DFT results

1. magnesium cyanamide (space group R-3m), partner: Ag(111): r2SCAN meta-GGA W_adh with Ag(111) (DFT, r²SCAN) 0.26 J/m2, wetting ratio with the silver (111) surface calculated using the r²SCAN meta-GGA 0.14, r2SCAN interface energy with Ag(111) 1.19 J/m2